Simulation summary

Calculations on ZrPd3In2 in P-3m1 with r2SCAN yield a bare intraband plasma frequency ħω_p of 3.89 eV, a lowest principal unscreened plasma frequency of 3.63 eV, a position of the lowest plasmon resonance of 12.40 eV, a plasmonic figure of merit −ε′/ε″ at 633 nm of 0.02, a solar absorptance of an opaque sample of 44 % and a VLT (10 nm film) of 34 %.
Calculations on LaPt4Ga in Cmmm with r2SCAN yield a bare intraband plasma frequency ħω_p of 4.34 eV, a lowest principal unscreened plasma frequency of 4.13 eV, a position of the lowest plasmon resonance of 12.68 eV, a plasmonic figure of merit −ε′/ε″ at 633 nm of 0.22, a solar absorptance of an opaque sample of 37 % and a VLT (10 nm film) of 23 %.
With r2SCAN, we obtain for Sr4AgZn in P4/mmm a bare intraband plasma frequency ħω_p of 3.62 eV, a lowest principal unscreened plasma frequency of 3.46 eV, a position of the lowest plasmon resonance of 8.56 eV, a plasmonic figure of merit −ε′/ε″ at 633 nm of 1.3, a solar absorptance of an opaque sample of 34 % and a VLT (10 nm film) of 58 %.
With r2SCAN, we obtain for Sc2NiIr in Fm-3m a bare intraband plasma frequency ħω_p of 5.60 eV, a position of the lowest plasmon resonance of 13.02 eV, a plasmonic figure of merit −ε′/ε″ at 633 nm of 0.41, a solar absorptance of an opaque sample of 42 %, a VLT (10 nm film) of 50 % and a ⟨ε2^inter⟩ (800–2500 nm) of 31.
Calculations on BaTiRhP2 in I-4m2 with r2SCAN yield a bare intraband plasma frequency ħω_p of 2.79 eV, a lowest principal unscreened plasma frequency of 1.37 eV, a position of the lowest plasmon resonance of 12.66 eV, a solar absorptance of an opaque sample of 58 %, a VLT (10 nm film) of 34 % and an energy width ΔE of the hyperbolic window of 0.00 eV.
Calculations on Rh2CuGa in P4/mmm with r2SCAN yield a bare intraband plasma frequency ħω_p of 4.88 eV, a lowest principal unscreened plasma frequency of 4.69 eV, a position of the lowest plasmon resonance of 16.01 eV, a plasmonic figure of merit −ε′/ε″ at 633 nm of 0.05, a solar absorptance of an opaque sample of 39 % and a VLT (10 nm film) of 23 %.
Calculations on AgAu2Al2 in P-1 with r2SCAN yield a bare intraband plasma frequency ħω_p of 5.65 eV, a lowest principal unscreened plasma frequency of 5.03 eV, a position of the lowest plasmon resonance of 11.77 eV, a plasmonic figure of merit −ε′/ε″ at 633 nm of 0.28, a solar absorptance of an opaque sample of 32 % and a VLT (10 nm film) of 18 %.